Simulation summary

| crystal | symmetry | method | result |
|---|---|---|---|
| hexagonal SnInCu₆ | P6̄m2 | DFT-r2SCAN | volume of the conventional unit cell 111.5 Å³; number of atoms in the cell 8 |
| orthorhombic CoFe₂Sc₆ | Immm | DFT-r2SCAN | volume of the conventional unit cell 697.0 Å³; number of atoms in the cell 36 |
| trigonal Cu₃CsSe₂ | P3̄m1 | DFT-r2SCAN | volume of the conventional unit cell (6 atoms) 178.1 Å³ |
| zinc-blende aluminium arsenide | F4̄3m | PET-MAD-S 1.6+D3(BJ) (machine-learned potential) | volume of the conventional unit cell (Z = 4) 180.7 Å³ |
| tetragonal OsRh₂O₆ | P4₂/mnm | DFT-r2SCAN | volume of the conventional unit cell (Z = 2) 189.0 Å³ |
| hexagonal SnAg₂La | P6₃/mmc | MACE-MPA-0 (machine-learned potential) | volume of the conventional unit cell (Z = 2) 194.3 Å³ |
| orthorhombic ordered Ba₁.₅Sr₁.₅Mg | Immm | DFT-r2SCAN | volume of the conventional unit cell 808.6 Å³; number of atoms in the cell 16 |
| orthorhombic TeOI₂ | Pmmn | r2SCAN+D3(BJ) | volume of the conventional unit cell (8 atoms) 265.9 Å³; volume per atom 33.24 Å³ |
| Hf4FeCoP2 | Pm | DFT-r2SCAN | volume of the conventional unit cell 130.0 Å³; number of formula units Z 1 |
| orthorhombic NaCsCl₂ | Cmcm | DFT-r2SCAN | volume of the conventional unit cell 493.3 Å³; number of formula units Z 4 |
| orthorhombic Au₃SF₂ | Immm | r2SCAN-L | volume of the conventional unit cell (Z = 2) 207.9 Å³ |
| cubic diamond (carbon) | - | DFT-r2SCAN | volume of the conventional unit cell 45.12 Å³; number of atoms in the cell 8; volume per atom 5.640 Å³ |
| Al2B3As5 | R3m | DFT-PBEsol | volume of the conventional unit cell (hexagonal axes) 514.9 Å³; number of formula units Z 3 |
| Rh3Pb2S2 | R-3m | optB88-vdW | volume of the conventional unit cell (hexagonal axes, Z = 3) 406.8 Å³ |
| Sr6BiO8 | Fm-3m | DFT-r2SCAN | volume of the conventional unit cell (60 atoms) 1076 Å³ |
| triclinic RuRhLa₂O₈ | P1̄ | DFT-r2SCAN | volume of the conventional unit cell (12 atoms) 169.6 Å³ |